SrGa<sub>2</sub>Al<sub>2</sub> in P4/nmm; r2SCAN; reflectance (λ = 450 nm) 63 %; reflectance (λ = 550 nm) 57 %; reflectance (λ = 633 nm) 55 %; reflectance (λ = 650 nm) 54 %
PrRu2Si2 in I4/mmm; r2SCAN; reflectance (λ = 450 nm) 37 %; reflectance (λ = 550 nm) 49 %; reflectance (λ = 633 nm) 48 %; reflectance (λ = 650 nm) 48 %
W<sub>3</sub>Rh<sub>3</sub>Pt<sub>2</sub> in Pmmm; r2SCAN; reflectance (λ = 450 nm) 64 %; reflectance (λ = 550 nm) 66 %; reflectance (λ = 633 nm) 67 %; reflectance (λ = 650 nm) 67 %
Nb<sub>4</sub>Rh in R-3m; r2SCAN; reflectance (λ = 450 nm) 63 %; reflectance (λ = 550 nm) 69 %; reflectance (λ = 633 nm) 70 %; reflectance (λ = 650 nm) 71 %